First-principles data

Formula	Space group	experiment	Theory	net spin moment [μ_B/atom]
CaMn4O8	R-3m	-	PBE	0.8
Si3Y5	P63/mcm	-	r2SCAN+rVV10	0.0
CClSc2	P63/mmc	-	r2SCAN	0.0
Cs2Be2PtSe4	Cmc21	-	r2SCAN+rVV10	0.0
NOV	P4/nmm	-	r2SCAN+D4	0.0
AcO4Pu	R-3m	-	r2SCAN	0.5
bismuth manganese trioxide (BiMnO3)	Pna21	BiMnO3 (perovskite): saturation moment per atom = 0.72 μB	r2SCAN	0.8
rubidium beryllium phosphate (RbBePO4)	P63	-	r2SCAN+rVV10	0.0